Computed values

compound	functional	calculated energy gap of Ge0.59375Si0.40625 [eV]	calculated energy gap of Sn0.09375Si0.90625 [eV]
Ge0.59375Si0.40625/Sn0.09375Si0.90625 heterostructure on Si0.5Ge0.5(001)	HSE06 + SOC	0.955	0.839